DFT results

At the PBEsol level, Nb2 Ta1 W1 in Fm-3m shows a unit cell volume of 271.4 Å³ and a number of atoms in the cell of 16.
At the r2SCAN+U level, Al1 B2 Co1 O6 in C2/c shows a unit cell volume of 298.4 Å³ and a number of atoms in the cell of 40.
At the MACE-MPA-0 (machine-learned potential) level, rutile niobium(IV) oxide shows a unit cell volume (Z = 2) of 73.36 Å³.
At the PBEsol level, CuPt-ordered GaP0.5As0.5 shows a unit cell volume (hexagonal axes, 12 atoms) of 256.2 Å³.
At the r2SCAN level, Ag3 As2 Rb3 in R-3m shows a unit cell volume (hexagonal axes, Z = 3) of 723.3 Å³.
At the r2SCAN level, Ir1 Na3 O5 Sn1 in C2/m shows a unit cell volume (40 atoms) of 465.2 Å³.
At the SevenNet-l3i5 (machine-learned potential) level, ordered Al1.5Ga0.5Ge2O7 in P1 shows a unit cell volume of 265.4 Å³, a number of atoms in the cell of 22 and a volume per atom of 12.07 Å³.
According to r2SCAN, Co6 Sc1 Ti5 in Immm has a unit cell volume (Z = 2) of 328.7 Å³ and a volume per atom of 13.70 Å³.
At the PET-OMAD-S (machine-learned potential) level, thiogallate-type cadmium aluminum sulfide shows a unit cell volume (Z = 2) of 309.3 Å³.
At the r2SCAN level, Fe4O5 in Cmcm (remark: not the ground state) shows a unit cell volume (36 atoms) of 355.3 Å³.
According to r2SCAN+rVV10, Al1 Bi1 Te1 Zn1 in R3m has a unit cell volume (hexagonal axes) of 360.1 Å³ and a number of atoms in the cell of 12.
At the PET-MAD-S 1.6 (machine-learned potential) level, Ga1 La1 Rh1 in P4/nmm shows a unit cell volume (6 atoms) of 136.7 Å³.
According to PBEsol, Li4SO in P4/mmm has a unit cell volume of 68.46 Å³ and a number of atoms in the cell of 6.
According to r2SCAN, Ce1 Rh1 Si1 in Pnma has a unit cell volume of 221.5 Å³, a number of formula units Z of 4 and a volume per atom of 18.46 Å³.
At the SevenNet-l3i5 (machine-learned potential) level, B4 Co1 Ni2 Ru1 in Pm shows a unit cell volume (8 atoms) of 68.62 Å³.
At the r2SCAN+rVV10 level, HfSn2F8 in C2/m shows a unit cell volume of 366.1 Å³, a number of formula units Z of 2 and a volume per atom of 16.64 Å³.
At the LDA level, Bi1 Br6 Mg1 Tl1 in P312 shows a unit cell volume (Z = 1) of 289.6 Å³.
According to r2SCAN+D3(BJ)+SOC, Na2 S4 Sn1 Zn1 in I-42m has a unit cell volume (Z = 2) of 389.0 Å³ and a volume per atom of 24.31 Å³.
At the PBEsol level, As1 Ga2 N1 in R3m shows a unit cell volume (hexagonal axes) of 200.0 Å³ and a number of atoms in the cell of 12.
According to LDA, cubic nitrogen(IV) oxide has a unit cell volume of 404.4 Å³ and a number of formula units Z of 12.
At the r2SCAN level, La2 O6 Sr1 Ta1 in R-3 shows a unit cell volume (hexagonal axes) of 461.1 Å³ and a number of atoms in the cell of 30.
According to LDA, Al1 As3 Ga1 In3 N2 in Cm has a unit cell volume of 390.7 Å³, a number of formula units Z of 2 and a volume per atom of 19.53 Å³.
According to r2SCAN, ZrNbO4F in P2221 has a unit cell volume of 186.6 Å³ and a number of formula units Z of 2.
At the r2SCAN level, Ag3 F1 O4 S1 in P-43m shows a unit cell volume (Z = 1) of 124.6 Å³.
At the r2SCAN level, Fe1 Ni12 Pt3 in P4/mmm shows a unit cell volume (Z = 1) of 186.1 Å³ and a volume per atom of 11.63 Å³.
According to r2SCAN, Ga5 O14 Sn1 Y3 in P321 has a unit cell volume of 282.4 Å³ and a number of formula units Z of 1.
According to r2SCAN, Ni4Co4RhS8 in F-43m has a unit cell volume (68 atoms) of 990.1 Å³ and a volume per atom of 14.56 Å³.
At the Stillinger-Weber (force field) level, Se1 Te4 Zn5 in I-4 shows a unit cell volume of 543.3 Å³ and a number of formula units Z of 2.
According to SevenNet-l3i5 (machine-learned potential), C2 Mn2 Sr1 in I4/mmm has a unit cell volume of 130.8 Å³ and a number of formula units Z of 2.
At the r2SCAN level, Be4 Mg1 O5 in P21 shows a unit cell volume (Z = 2) of 152.6 Å³.
At the r2SCAN+rVV10 level, Ga1 Ni2 V1 in P4/mmm shows a unit cell volume (Z = 1) of 46.71 Å³ and a volume per atom of 11.68 Å³.
According to PBEsol, Fe5Ni in P-1 (remark: doubtful: it relaxed to a cell whose proportions differ from the given one's by over 8%) has a unit cell volume of 66.61 Å³, a number of atoms in the cell of 6 and a volume per atom of 11.10 Å³.